DFT results

Compound & Space group & Method & Result \\
\hline
CdZnTe2 & P3m1 & r2SCAN+rVV10 & percentage change in lattice constant a for a volume change of 1% 0.36; percent change in lattice parameter c per 1% change in volume 0.27 \\
rhombohedral Ir₃La & R-3m & DFT (r2SCAN) & percentage change in lattice constant a for a volume change of 1% 0.35; percent change in lattice parameter c per 1% change in volume 0.30 \\
orthorhombic B₄Cr & Immm & DFT (r2SCAN) & percentage change in lattice constant a for a volume change of 1% 0.43; percent change in lattice parameter b per 1% change in volume 0.35; percent change in lattice parameter c per 1% change in volume 0.22 \\
tetragonal As₄Be₂GeSn & I-4 & DFT (r2SCAN) & percentage change in lattice constant a for a volume change of 1% 0.34; percent change in lattice parameter c per 1% change in volume 0.33 \\
orthorhombic ordered In₀.₅Ga₀.₅F₂ & Cmcm & DFT (r2SCAN) & percentage change in lattice constant a for a volume change of 1% 0.14; percent change in lattice parameter b per 1% change in volume 0.84; percent change in lattice parameter c per 1% change in volume 0.02 \\
Ti5Si4 & Pnma & DFT (r2SCAN) & percentage change in lattice constant a for a volume change of 1% 0.32; percent change in lattice parameter b per 1% change in volume 0.34; percent change in lattice parameter c per 1% change in volume 0.33 \\
tetragonal S₂Si & - & DFT (r2SCAN) & percentage change in lattice constant a for a volume change of 1% 0.51; percent change in lattice parameter c per 1% change in volume -0.03 \\
Ba2Cu2AlF12 & P-1 & DFT (r2SCAN) & percentage change in lattice constant a for a volume change of 1% 0.31; percent change in lattice parameter b per 1% change in volume 0.18; percent change in lattice parameter c per 1% change in volume 0.49 \\
monoclinic AsSi & C2/m & r2SCAN+rVV10 & percentage change in lattice constant a for a volume change of 1% 0.70; percent change in lattice parameter b per 1% change in volume 0.06; percent change in lattice parameter c per 1% change in volume 0.48 \\
tusionite (B₂MnO₆Sn) & - & r2SCAN+U & percentage change in lattice constant a for a volume change of 1% 0.21; percent change in lattice parameter c per 1% change in volume 0.59 \\
tetragonal Ag₂O₈Sr₅ & I4/mmm & DFT (r2SCAN) & percentage change in lattice constant a for a volume change of 1% 0.30; percent change in lattice parameter c per 1% change in volume 0.39 \\
alpha-C₃Mg₂ & - & DFT (r2SCAN) & percentage change in lattice constant a for a volume change of 1% 0.19; percent change in lattice parameter b per 1% change in volume 0.36; percent change in lattice parameter c per 1% change in volume 0.45 \\